Computed values

DFT-HSE06 gives a C-on-O substitution in a-O₆₀Sn₂₀Zn₂₀ (remark: this method missed its lab check; a learned potential made the glass; only 3 of 6 sites gave a value) a 1σ site-to-site variation in the vertical trap level above EV, charge state change -1 to 0 of 0.28 eV.
DFT-HSE06 gives a Fe-on-Si substitution in a-N₄₀O₂₀Si₄₀ (remark: this method missed its lab check in oxides; a learned potential made the glass; only 3 of 6 sites gave a value) a 1σ site-to-site variation in the vertical trap level above EV, charge state change -1 to 0 of 0.05 eV.
DFT-HSE06 predicts that an Yb-on-Sc substitution in a-O₆₀Sc₄₀ (remark: this method missed its lab check; a learned potential made the glass; often inside a band) has a 1σ site-to-site variation in the vertical trap level above EV, charge state change 0 to -1 of 0.17 eV.
DFT-HSE06 gives Zr on La's site in amorphous La2Si2O7 (remark: this method missed its lab check; a learned potential made the glass) a 1σ site-to-site variation in the vertical trap level above EV, charge state change 0 to +1 of 0.62 eV.
DFT-HSE06 gives an Ag interstitial defect in a-O₆₆.₆₇Sn₃₃.₃₃ (remark: this method missed its lab check; a learned potential made the glass) a 1σ site-to-site variation in the vertical trap level above EV, charge state change +1 to +2 of 0.31 eV.